Computed values

Y3Mg3CuAgAl [P-6] | r²SCAN | electron occupation of the 4d subshell per yttrium atom 2.3 | normalized first moment of the occupied Y 4d projected density of states about E_F -1.48 eV | electron occupation of the 3d subshell per copper atom 9.8 | normalized first moment of the occupied Cu 3d projected density of states about E_F -3.04 eV | electron occupation of the 4d subshell per silver atom 9.7 | normalized first moment of the occupied Ag 4d projected density of states about E_F -5.29 eV